crystal; symmetry; theory; result
hexagonal Ti6Si2B; P-62m; r2SCAN; "EPC constant λ 0.20; partial λ of the lowest three phonon branches relative to λ_tot 22 %; Tc 0.00 K; anisotropic Tc 0.00 K; phonon-enhanced Sommerfeld coefficient 12 mJ/(K² mol of formula units); N(EF) for both spins 0.49 per eV per atom"
rhombohedral dicalcium nitride; R-3m; r2SCAN; "EPC constant λ 0.10; partial λ of the lowest three phonon branches relative to λ_tot 35 %; Tc 0.00 K; anisotropic Tc 0.00 K; phonon-enhanced Sommerfeld coefficient 2.0 mJ/(K² mol of formula units); N(EF) for both spins 0.26 per eV per atom"
LaRuGe3; I4mm; r2SCAN; "EPC constant λ 0.37; partial λ of the lowest three phonon branches relative to λ_tot 23 %; Tc 0.15 K; anisotropic Tc 0.18 K; Tc (McMillan) 0.18 K; Tc (Allen-Dynes) 0.18 K"
tetragonal CuAgAu2; P4/mmm; r2SCAN; "EPC constant λ 0.19; partial λ of the lowest three phonon branches relative to λ_tot 43 %; Tc 0.00 K; anisotropic Tc 0.00 K; phonon-enhanced Sommerfeld coefficient 3.0 mJ/(K² mol of formula units); N(EF) for both spins 0.27 per eV per atom"
cubic Ho4Rh7Ge6; Im-3m; r2SCAN; "EPC constant λ 0.36; partial λ of the lowest three phonon branches relative to λ_tot 8 %; superconducting transition temperature neglecting 4f magnetic moments 0.12 K; superconducting transition temperature from an anisotropic calculation without 4f moments 0.20 K; Tc (McMillan, no 4f moments) 0.13 K; critical temperature Tc from the Allen–Dynes formula with the 4f electrons treated as nonmagnetic 0.14 K"